Calculated properties

| crystal | space group | system | theory | remark | result | lab value |
|---|---|---|---|---|---|---|
| BaAg2GaGe | I4mm | - | HSE06 | - | lowest optical phonon at the zone centre (negative if imaginary) 45.28 cm⁻¹ | - |
| Hf2TiZr6Ag3 | Cmmm | +3% biaxial strain in the (001) plane | PBEsol | - | lowest optical phonon at the zone centre (negative if imaginary) 74.11 cm⁻¹ | - |
| Al4NP2As | Pm | - | GFN1-xTB (tight binding) | - | lowest optical phonon at the zone centre (negative if imaginary) 66.93 cm⁻¹ | - |
| Cs3RbNa2P2 | No. 156 | - | PET-OMAD-S (machine-learned potential) | - | lowest optical phonon at the zone centre (negative if imaginary) 41.44 cm⁻¹ | - |
| La2Ir3CuAl4 | No. 115 | - | PET-OMat-S (machine-learned potential) | - | lowest optical phonon at the zone centre (negative if imaginary) 41.80 cm⁻¹ | - |
| RbBrF2 | No. 194 | +2% biaxial strain in the (0001) plane | SevenNet-0 (machine-learned potential) | - | lowest optical phonon at the zone centre (negative if imaginary) 14.00 cm⁻¹ | - |
| ZrNbRu2Co2 | No. 44 | - | PBEsol | - | lowest optical phonon at the zone centre (negative if imaginary) -78.01 cm⁻¹ | - |
| Zn2SiO4-II | - | at 9 GPa | r2SCAN+D3(BJ)-ATM | - | lowest optical phonon at the zone centre (negative if imaginary) 80.47 cm⁻¹; mean electronic relative permittivity 3.215; long-wavelength refractive index (mean over directions) 1.793; birefringence (extraordinary less ordinary index) -0.019 | Zn2SiO4 (rhombohedral, R-3) at ambient pressure: size of the birefringence = 0.02; Zn2SiO4 (willemite, R-3) at ambient pressure: refractive index = 1.69 (at 589 nm, single value) |
| WAg2Cu | No. 123 | - | SevenNet-l3i5 (machine-learned potential) | - | lowest optical phonon at the zone centre (negative if imaginary) 77.26 cm⁻¹ | - |
| LiNb3O8 | C2/c | - | PBEsol | - | lowest optical phonon at the zone centre (negative if imaginary) 69.22 cm⁻¹; mean electronic relative permittivity 5.725; long-wavelength refractive index (mean over directions) 2.393 | - |
| Ga4AlAs3Sb2 | No. 160 | +2.4% biaxial strain in the (10-10) plane | GAM | doubtful: differences from other cells or methods may come from unequal k-meshes, smearings or other settings | lowest optical phonon at the zone centre (negative if imaginary) 32.91 cm⁻¹ | - |
| LiAgSe | No. 216 | on the lattice of LiAgTe | PBEsol | - | lowest optical phonon at the zone centre (negative if imaginary) 65.02 cm⁻¹ | - |
| YSc2GaN | No. 123 | - | SevenNet-l3i5 (machine-learned potential) | - | lowest optical phonon at the zone centre (negative if imaginary) 32.39 cm⁻¹ | - |
| Mg2Hg2S3Te | No. 65 | - | HSE06 | - | lowest optical phonon at the zone centre (negative if imaginary) -76.47 cm⁻¹ | - |
| Pd3CuNi2In6 | No. 148 | on the lattice of Pd3CuAu2In6 | SevenNet-l3i5 (machine-learned potential) | - | lowest optical phonon at the zone centre (negative if imaginary) 39.22 cm⁻¹ | - |
| CoPSe | No. 31 | - | PBEsol | - | lowest optical phonon at the zone centre (negative if imaginary) 155.6 cm⁻¹ | - |